CsCl-type CsI, r2SCAN+rVV10 optimized structure by r2SCANh -> theoretical minimum vertical gap between the valence and conduction bands 5.27 eV [measured: band gap 6.3 eV (B2 (CsCl-type))]
IrLa₂O₅ (I4/m), (100)-plane biaxial strain: +1.6% by OFR2 -> density of states within about 0.4 eV of the Fermi energy 0.628 states/eV per atom
lacroixite (NaAlPO₄F), hole-type charge carriers by HSE06 with spin–orbit coupling -> thermopower at 600 K for a doping level of 1e+18 cm⁻³ 766 μV K⁻¹, thermopower at 600 K for a doping level of 1e+19 cm⁻³ 567 μV K⁻¹, thermopower at 600 K for a doping level of 1e+20 cm⁻³ 370 μV K⁻¹, thermopower at 600 K for a doping level of 1e+21 cm⁻³ 182 μV K⁻¹
rock-salt ThS, anion: S by DFT-r2SCAN -> hydrolysis energy (forming H₂S) -2.18 eV per H₂O
Be₂Ir₂Mg (P4/mbm) by DFT-r2SCAN -> mean atomic volume 11.7 Å³/atom
AgRh₂La₅ (I4/mcm) by DFT-r2SCAN -> formation energy per atom -0.51 eV/atom
ordered ZnSiSb₀.₅As₁.₅ (C2) by r2SCAN shifted to the HSE06 gap -> theoretical absorption onset relative to the band gap 0.17 eV, direct optical absorption onset E_onset at 10 μm⁻¹ 2.43 eV, direct absorption coefficient at 589 nm 2.5 per μm, ideal solar cell efficiency for a 0.5 μm thick absorber with direct absorption only 25.8 %
cubic MoF₆ (Im3̄m) by r2SCAN+rVV10 -> average Bader volume per Mo atom 7.9 Å^3, average Bader volume per F atom 16.6 Å^3
Sn₂AsSe₄ (Cc) by DFT-HSE06 -> theoretical band gap including spin-orbit coupling 0.00 eV
Cu₅Mg₃ (P4/mmm) by DFT-r2SCAN -> average interband contribution to Im(ε) in the 800–2500 nm range 18
Al₄TiSc (F4̄3m) by DFT-r2SCAN -> unscreened Drude ħω_p 2.94 eV, energy of the lowest-lying plasmon 15.76 eV, solar absorptance αs (opaque) 42 %, T_vis of a 10 nm film 16 %, average interband contribution to Im(ε) in the 800–2500 nm range 35
C₁₀H₁₇Br₂N₃ (P2₁) by r2SCAN+rVV10 -> electron occupation of the 4p subshell per bromine atom 5.7, VBM-referenced center of mass of the occupied Br 4p partial DOS -0.46 eV